First-principles data

We ran LDA on Ru₂CaSrO₆ in I4̄2m and found that its cell volume is 225.6 Å³ and its number of atoms in the cell is 20.
We ran PBEsol on Al₂PAs in P3m1 and found that its cell volume V is 173.7 Å³, its number of formula units Z is 2 and its volume per atom is 21.71 Å³.
When CaPdSnGe in Cmc21 is calculated with PBEsol, the volume of the conventional unit cell (Z = 4) is 331.0 Å³.
We ran r2SCAN on TiLa₁₅Ba₈O₃₂ in C2/m and found that its unit cell volume (Z = 2) is 2255 Å³.
When EuSe3 in P-421m is calculated with r²SCAN+rVV10, the unit cell volume is 196.4 Å³ and the number of formula units Z is 2.
When NbBaP₂O₈ in P3̄m1 is calculated with r2SCAN, the unit cell volume (Z = 1) is 176.4 Å³.
We ran r2SCAN on PbTlBa in P3m1 and found that its cell volume is 112.0 Å³ and its number of formula units Z is 1.
When KSbP₂O₈ in C2/m is calculated with r2SCAN, the unit cell volume (Z = 2) is 344.4 Å³.